DFT results

CdHgS₂ [P3m1, no. 156]
functional: DFT (PBEsol)
unit cell volume: 200.3 Å³
number of formula units Z: 2

NiO [P4₂/mmc, no. 131]
functional: r2SCAN+rVV10
unit cell volume: 38.23 Å³
number of atoms in the cell: 4

MnTe [Cmc21]
functional: SevenNet-0+D3(BJ) (machine-learned potential)
remark: doubtful
unit cell volume (8 atoms): 247.7 Å³

TaNbP₂ [Pc, no. 7]
functional: r2SCAN meta-GGA
unit cell volume: 126.8 Å³
number of atoms in the cell: 8
volume per atom: 15.85 Å³

Y₂Pt₂Sn [P4/mbm, no. 127]
functional: r2SCAN meta-GGA
unit cell volume: 219.5 Å³
number of atoms in the cell: 10

Y(CO₃)(OH) [Amm2, no. 38]
functional: r2SCAN meta-GGA
unit cell volume (Z = 2): 182.3 Å³
volume per atom: 13.02 Å³

double perovskite NaLa₂OsO₆
functional: HSE06 hybrid DFT
unit cell volume: 269.0 Å³
number of formula units Z: 2

Mg₂AsBr [R3m, no. 160]
functional: DFT-LDA
unit cell volume (hexagonal axes, 12 atoms): 326.3 Å³

Sc₃Rh₅B₂ [P4/mbm, no. 127]
functional: r2SCAN+rVV10
unit cell volume: 273.4 Å³
number of formula units Z: 2
volume per atom: 13.67 Å³

MgSnO₃ [Cmcm, no. 63]
functional: DFT (PBEsol)
unit cell volume (20 atoms): 217.2 Å³

YNiSb [F-43m]
functional: r2SCAN+rVV10
unit cell volume (12 atoms): 250.8 Å³
volume per atom: 20.90 Å³

La₁₁Se₈S₈ [C2, no. 5]
functional: r2SCAN meta-GGA
unit cell volume (Z = 2): 1437 Å³

LiSc [P4/mmm]
functional: PET-OMat-S (machine-learned potential)
unit cell volume: 44.09 Å³
number of formula units Z: 1

TiNb2Mn3 [P4/mmm]
functional: DFT (PBEsol)
unit cell volume: 80.81 Å³
number of formula units Z: 1

Ba₃ZrTi₂O₉ [P4/mmm, no. 123]
functional: MACE-MPA-0 (machine-learned potential)
unit cell volume: 208.8 Å³
number of atoms in the cell: 15

Ba5C2F2 [C2/m]
functional: r2SCAN meta-GGA
unit cell volume: 508.0 Å³
number of formula units Z: 2